[DFT-PBEsol] C1 Mn6 N2 in P-31m: cell volume = 84.11 Å³, number of formula units Z = 1, volume per atom = 9.345 Å³
[MACE-MPA-0 (machine-learned potential)] Co1 Cu3 in Imm2: volume of the unit cell = 93.66 Å³, number of atoms in the cell = 8